Calculated properties

crystal & space group & functional & result \\
\hline
PbGe3Se4 & Pmc21 & r2SCAN+rVV10 & volume of the unit cell 397.8 Å³; number of atoms in the cell 16 \\
Ti$_{13}$Si$_{3}$ & #25 & r²SCAN & unit cell volume 255.8 Å³; number of atoms in the cell 16 \\
Rb$_{3}$PrTm$_{2}$Te$_{6}$ & #12 & r2SCAN+rVV10 & volume of the conventional unit cell 888.2 Å³; number of formula units Z 2 \\
Be$_{4}$ZnS$_{5}$ & #160 & SevenNet-l3i5+D3(BJ) (machine-learned potential) & unit-cell volume (hexagonal axes, Z = 3) 450.3 Å³ \\
NdAuAl & #62 & r²SCAN & unit-cell volume 266.5 Å³; number of formula units Z 4 \\
LiC$_{2}$HO$_{2}$ & #2 & PBEsol & conventional cell volume (12 atoms) 116.9 Å³ \\
GaSb (gallium(III) antimonide) & #225 & LDA & volume of the conventional unit cell (8 atoms) 184.8 Å³; volume per atom 23.10 Å³ \\
ZrSn$_{2}$Se$_{4}$ & #12 & r2SCAN+rVV10 & volume of the unit cell 431.3 Å³; number of atoms in the cell 14 \\
Er$_{3}$ReSi$_{2}$ & #193 & r²SCAN & conventional cell volume 276.6 Å³; number of atoms in the cell 12; volume per atom 23.05 Å³ \\
RaSrCaFeSe$_{6}$ & #216 & r2SCAN+rVV10 & unit-cell volume 1093 Å³; number of formula units Z 4 \\
YAlO$_{3}$ (yttrium monoaluminate) & #167 & r²SCAN & unit cell volume (hexagonal axes) 302.8 Å³; number of formula units Z 6 \\
Y$_{2}$ScAlO$_{6}$ & #187 & SevenNet-l3i5 (machine-learned potential) & unit cell volume 130.0 Å³; number of atoms in the cell 10 \\